Computed values

Within r2SCAN, Ba3PdZn in P21/m is found to have a stiffness coefficient c11 of 27.7 GPa, a stiffness coefficient c12 of 14.6 GPa, a stiffness coefficient c13 of 12.6 GPa, a stiffness coefficient c22 of 39.1 GPa, a stiffness coefficient c23 of 14.1 GPa and a stiffness coefficient c33 of 15.4 GPa.
KNpRhSe3 in P21/m was studied in r2SCAN+rVV10, where its calculated electronic band gap Eg with SOC included equals 0.00 eV.
Rh2Pd2SbAs in P4mm was studied in r2SCAN, where its NN Rh–As separation equals 2.44 Å, its NN Pd–As separation equals 2.45 Å and its NN Pd–Sb separation equals 2.54 Å.
Cl5Hg2Nb in I4mm was studied in r2SCAN+rVV10, where its electric field gradient (EFG) Vzz at niobium nuclei equals 20.5 ×10²¹ V/m², its η of the EFG at Nb equals 0.00, its modulus of the niobium nuclear quadrupole coupling e²Qq/h equals 158 MHz and its highest nuclear quadrupole resonance frequency of niobium equals 26.4 MHz.
Within r2SCAN+rVV10, Gd2BiO2(103) [I4/mmm] grown on LaCuO2(01-12) [R-3m] is found to have a shortest distance across the interface of 2.22 Å and an interfacial dipole of 0.61 eV.
Sc6P2Te3S in C2/m was studied in r2SCAN, where its number of 3d electrons per scandium atom in filled states equals 1.9, its mean energy of the filled scandium 3d states measured from the Fermi level equals -2.94 eV, its number of 3p electrons per phosphorus atom in filled states equals 4.1, its mean energy of the filled phosphorus 3p states measured from the Fermi level equals -3.61 eV, its number of 5s electrons per tellurium atom in filled states equals 1.7 and its mean energy of the filled tellurium 5s states measured from the Fermi level equals -12.30 eV.
CoMnO8P2 in P21/m was studied in r2SCAN+U, where its shear modulus equals 48.1 GPa, its Young modulus equals 116 GPa, its Poisson ratio equals 0.21, its density equals 3.77 g cm⁻³, its bulk modulus −V(∂P/∂V) equals 66.6 GPa and its universal anisotropy index A^U equals 0.94.
PScTa in Pnma was studied in r2SCAN, where its average volume per atom equals 16.9 Å³/atom.
Within vdW-DF-cx, As2CaSn2 in R-3m is found to have a formation energy of -0.56 eV atom⁻¹.
A neutral vacant silver site (site 2 of 7) in Ag14GaSn in Amm2 (calculated in a cell of 32 atoms) was studied in r2SCAN, where its density of states within about 0.4 eV of the Fermi energy equals 0.289 states/eV per atom.
Cs3GaP2 in P21/c was studied in r2SCAN+rVV10, where its average Bader charge of Cs equals 0.71 e, its average Bader charge of Ga equals 0.59 e and its average Bader charge of P equals -1.37 e.
ordered Mg0.2Zn0.8Se in I-4m2 was studied in HSE06, where its unit cell dimension a equals 4.061 Å, its lattice constant c equals 28.83 Å, its density equals 4.753 g cm⁻³ and its ⟨dNN⟩ equals 2.482 Å.